With HSE06 hybrid DFT, we obtain for gallium on the zinc site in Ga2ZnSiAs4 [I-42m, tetragonal] a transition level above valence band (+1/0) of 1.68 eV and a transition level below conduction band (+1/0) of 0.00 eV.
Calculations on the fluorine–yttrium complex (F_O–Y_Ge) in hexagonal GeO2 with HSE06 hybrid DFT (remark: the host may rearrange around F_O–Y_Ge(+2)) yield a transition level above valence band (+2/+1) of 0.59 eV and a transition level below conduction band (+2/+1) of 4.88 eV.
With DD-RSH-CAM, we obtain for a tellurium interstitial in BiSbTe3 [P2/m, monoclinic] a transition level above valence band (+4/0) of 0.05 eV and a transition level below conduction band (+4/0) of 0.45 eV.
With r2SCAN+rVV10 with HSE06 band edges, we obtain for a niobium dopant on a molybdenum site in MoSeS [P-6m2, hexagonal] (on the 1a site, fractional coordinates 0, 0, 0) (remark: further charges may be stable) a transition level above valence band (0/-1) of 0.08 eV and a transition level below conduction band (0/-1) of 0.91 eV.